{"formula": "rhombohedral Mg₄Pd₅Sn₄", "sg": "R3m", "xc": "r2SCAN", "optical reflectivity R at 450 nm [%]": 17, "optical reflectivity R at 550 nm [%]": 75, "optical reflectivity R at 633 nm [%]": 83, "optical reflectivity R at 650 nm [%]": 84}
{"formula": "tetragonal Nb₂RhSi₂", "sg": "P4/mbm", "xc": "r2SCAN", "optical reflectivity R at 450 nm [%]": 50, "optical reflectivity R at 550 nm [%]": 53, "optical reflectivity R at 633 nm [%]": 56, "optical reflectivity R at 650 nm [%]": 56}
{"formula": "tetragonal Y₂Rh₃CuSi₄", "sg": "P-4m2", "xc": "r2SCAN", "optical reflectivity R at 450 nm [%]": 41, "optical reflectivity R at 550 nm [%]": 47, "optical reflectivity R at 633 nm [%]": 56, "optical reflectivity R at 650 nm [%]": 58}
{"formula": "monoclinic Hf₂Bi", "sg": "C2/m", "xc": "r2SCAN", "optical reflectivity R at 450 nm [%]": 50, "optical reflectivity R at 550 nm [%]": 54, "optical reflectivity R at 633 nm [%]": 55, "optical reflectivity R at 650 nm [%]": 55}
{"formula": "Ba3Mg4Au4", "sg": "I-43m", "xc": "r2SCAN", "optical reflectivity R at 450 nm [%]": 63, "optical reflectivity R at 550 nm [%]": 60, "optical reflectivity R at 633 nm [%]": 64, "optical reflectivity R at 650 nm [%]": 65}
{"formula": "monoclinic LaYW₂C₃", "sg": "Cm", "xc": "r2SCAN", "optical reflectivity R at 450 nm [%]": 40, "optical reflectivity R at 550 nm [%]": 41, "optical reflectivity R at 633 nm [%]": 49, "optical reflectivity R at 650 nm [%]": 51}
{"formula": "tetragonal ordered W₀.₅Mo₀.₅", "sg": "P4/nmm", "xc": "r2SCAN", "optical reflectivity R at 450 nm [%]": 56, "optical reflectivity R at 550 nm [%]": 57, "optical reflectivity R at 633 nm [%]": 58, "optical reflectivity R at 650 nm [%]": 57}
{"formula": "monoclinic Y₄Bi₂SbSe", "sg": "P2/m", "xc": "r²SCAN+rVV10", "optical reflectivity R at 450 nm [%]": 38, "optical reflectivity R at 550 nm [%]": 37, "optical reflectivity R at 633 nm [%]": 37, "optical reflectivity R at 650 nm [%]": 36}
{"formula": "tetragonal Ti₄Ni₅Cu", "sg": "P4/mmm", "xc": "r2SCAN", "optical reflectivity R at 450 nm [%]": 52, "optical reflectivity R at 550 nm [%]": 46, "optical reflectivity R at 633 nm [%]": 44, "optical reflectivity R at 650 nm [%]": 44}
{"formula": "tetragonal Mg₂NbIn₄", "sg": "I4/mmm", "xc": "r2SCAN", "optical reflectivity R at 450 nm [%]": 57, "optical reflectivity R at 550 nm [%]": 49, "optical reflectivity R at 633 nm [%]": 47, "optical reflectivity R at 650 nm [%]": 47}
{"formula": "hexagonal Sr₂Pd₃Ga", "sg": "P6₃/mmc", "xc": "r2SCAN", "optical reflectivity R at 450 nm [%]": 50, "optical reflectivity R at 550 nm [%]": 47, "optical reflectivity R at 633 nm [%]": 56, "optical reflectivity R at 650 nm [%]": 58}
{"formula": "hexagonal LaRhPdSn", "sg": "P-6m2", "xc": "r2SCAN", "optical reflectivity R at 450 nm [%]": 45, "optical reflectivity R at 550 nm [%]": 46, "optical reflectivity R at 633 nm [%]": 51, "optical reflectivity R at 650 nm [%]": 51}
{"formula": "Hf2WIn", "sg": "P4/mmm", "xc": "r2SCAN", "optical reflectivity R at 450 nm [%]": 47, "optical reflectivity R at 550 nm [%]": 49, "optical reflectivity R at 633 nm [%]": 49, "optical reflectivity R at 650 nm [%]": 49}
{"formula": "Y3Ru2Sn", "sg": "P4/mmm", "xc": "r2SCAN", "optical reflectivity R at 450 nm [%]": 47, "optical reflectivity R at 550 nm [%]": 47, "optical reflectivity R at 633 nm [%]": 53, "optical reflectivity R at 650 nm [%]": 55}
{"formula": "monoclinic Pt₂Zn", "sg": "C2/m", "xc": "r2SCAN", "optical reflectivity R at 450 nm [%]": 59, "optical reflectivity R at 550 nm [%]": 58, "optical reflectivity R at 633 nm [%]": 58, "optical reflectivity R at 650 nm [%]": 58}
{"formula": "orthorhombic VMo₅", "sg": "Cmmm", "xc": "r2SCAN", "optical reflectivity R at 450 nm [%]": 57, "optical reflectivity R at 550 nm [%]": 59, "optical reflectivity R at 633 nm [%]": 60, "optical reflectivity R at 650 nm [%]": 61}